Calculated properties

r²SCAN+rVV10 gives LiGeSbF6 (P3) a theoretical monolayer bandgap Eg of 5.37 eV and a theoretical lowest single-layer direct bandgap of 5.38 eV.

r²SCAN+rVV10 gives Li2CeCl6 (P-31c) a theoretical monolayer bandgap Eg of 1.99 eV and a theoretical lowest single-layer direct bandgap of 1.99 eV.

hybrid DFT (HSE06) predicts that rhodium(III) iodide (C2/m) has a theoretical monolayer bandgap Eg of 2.24 eV.

hybrid DFT (HSE06) predicts that MnGe3Br8 (R-3m) has a theoretical monolayer bandgap Eg of 3.35 eV.